{"formula": "Zr₄C₃N", "sg": "R-3m", "xc": "r2SCAN meta-GGA", "cell volume V (hexagonal axes, 24 atoms) [Å³]": 308.4}
{"formula": "TaNbGe₂", "sg": "P-6m2", "xc": "PET-MAD-S 1.6 (machine-learned potential)", "cell volume V [Å³]": 87.17, "number of formula units Z": 1}
{"formula": "KGd₂Cl₄F₃", "sg": "Cmmm", "xc": "r2SCAN meta-GGA", "cell volume V (20 atoms) [Å³]": 481.4, "volume per atom [Å³]": 24.07}
{"formula": "HfNbTi₂O₈", "sg": "Cmm2", "xc": "PET-OMat-S (machine-learned potential)", "cell volume V (Z = 2) [Å³]": 279.0}
{"formula": "ReF₅ (rhenium pentafluoride)", "sg": "I4/m", "xc": "r2SCAN+rVV10", "cell volume V [Å³]": 155.2, "number of atoms in the cell": 12}
{"formula": "Co₂GaAl", "sg": "P4/mmm", "xc": "r2SCAN meta-GGA", "cell volume V [Å³]": 46.00, "number of atoms in the cell": 4}
{"formula": "TaMn2Pt9", "sg": "P4/mmm", "xc": "r2SCAN meta-GGA", "cell volume V (12 atoms) [Å³]": 182.6, "volume per atom [Å³]": 15.22}
{"formula": "Sc₃AlO", "sg": "Pmmm", "xc": "r2SCAN meta-GGA", "cell volume V (5 atoms) [Å³]": 85.70, "volume per atom [Å³]": 17.14}
{"formula": "HfF₄ (hafnium tetrafluoride)", "sg": "Pnma", "xc": "DFT (PBE)", "cell volume V [Å³]": 260.2, "number of formula units Z": 4, "volume per atom [Å³]": 13.01}
{"formula": "NaNbSe2", "sg": "P-6m2", "xc": "HISS+SOC", "cell volume V (4 atoms) [Å³]": 80.70, "volume per atom [Å³]": 20.17}
{"formula": "ReAl₂", "sg": "Immm", "xc": "r2SCAN meta-GGA", "cell volume V (Z = 2) [Å³]": 85.74}
{"formula": "Ca₇Cu₈ZnO₁₆", "sg": "P-4m2", "xc": "HSE06 hybrid DFT", "cell volume V [Å³]": 374.4, "number of formula units Z": 1, "volume per atom [Å³]": 11.70}